DFT results

formula, symmetry, method, remark, result
Cl₅SbTl₂, C2, HSEsol, -, total spin moment 0.00 μB per formula unit
Be(BF4)F, I212121, r2SCAN+rVV10, -, magnetic moment 0.00 μB/formula unit
Lu₂O₄Ra, Fd3̄m, r2SCAN+rVV10, -, magnetic moment 0.00 μB per formula unit
Ge₅SSe₄, Pnma, r2SCAN+rVV10, -, net magnetisation 0.00 μB per formula unit
La₃OSn, Pm3̄m, r2SCAN+rVV10, -, total magnetic moment per formula unit 0.00 μB
MnPt₇, Cmmm, WC, another spin order may be lower, magnetic moment 4.18 μB per formula unit
Al₂₄ClO₄₈Se₃Sr₁₆, F4̄3m, DFT (r2SCAN), -, total magnetic moment 0.00 μB/formula unit
AgFeO2, I-42d, r2SCAN+rVV10, -, magnetic moment 0.00 μB/formula unit
dicobalt carbide (Co₂C), Pnnm, DFT (r2SCAN), -, total spin moment 0.00 μB per formula unit
CoRu, Pmma, LAK, other calculations of this phase find no net moment, total magnetic moment 2.02 μB per formula unit
BaS₆Sb₂Sn, P1̄, DFT (r2SCAN), -, net magnetic moment 0.00 μB per formula unit
Ti2Ta2O9, Cmmm, hybrid DFT (HSE06), -, total magnetic moment 0.00 μB per formula unit
CaGa₂Pd₃, P6/mmm, DFT (r2SCAN), -, magnetic moment 0.00 μB per formula unit
H₆Na₂Si, P3̄m1, DFT (r2SCAN), -, magnetic moment per formula unit 0.00 μB
CrI₃Rb, C2/m, MS-B86bl, another spin order may be lower, net magnetic moment per f.u. 4.0 Bohr magnetons
Ti3GeC2, P63/mmc, BEEF-vdW, -, net magnetisation 0.00 μB per formula unit
GeO₄Ti, Cmmm, hybrid DFT (HSE06), -, total magnetic moment 0.00 μB per formula unit
MgZnSi2N4, P21, hybrid DFT (HSE06), -, magnetic moment per formula unit 0.00 μB
CaLaNi₂O₆, Fm3̄m, PBE+U, another spin order may be lower, magnetic moment 1.01 μB per formula unit
HgIn2GaS3, P-3m1, HSE06+D3, -, total spin moment per formula unit 0.00 μB
Cu₂SnTaTe₅, P2, r2SCAN+rVV10, -, magnetic moment 0.00 μB per formula unit
BiAsS3, P21/c, r2SCAN+rVV10, -, total spin moment per formula unit 0.00 μB
hexagonal GeSb4Te7, P-3m1, optB86b-vdW, -, total spin moment 0.00 μB per formula unit
FeNi₂O₆Sb, R3, r2SCAN+U, -, total spin moment 5.0 μB per formula unit
AlFeTi₂, P4/mmm, DFT-PBE, -, total magnetic moment 0.00 μB/formula unit
SrTa2N2, P-3m1, DFT (r2SCAN), -, magnetic moment 0.00 μB/formula unit
Ca₂Lu₂O₅, R3̄m, DFT (r2SCAN), -, magnetic moment 0.00 μB/formula unit
BGaO₅Zn₂, Pbam, DFT (r2SCAN), -, magnetic moment per formula unit 0.00 μB
SSeU₂, R3̄m, DFT (r2SCAN), -, magnetic moment 0.00 μB per formula unit
Mn₃S₁₂Sb₄Sm₂, C2/m, SCAN, in its own antiferromagnetic order; 4f moments left out, net magnetisation 0.00 μB per formula unit
NaSe₄Tb₃, Pm3̄m, r2SCAN+rVV10, 4f moments left out, net magnetic moment 0.00 μB per formula unit
Ag₂AlGaTe₄, I4̄, r2SCAN+rVV10, -, total spin moment 0.00 μB/formula unit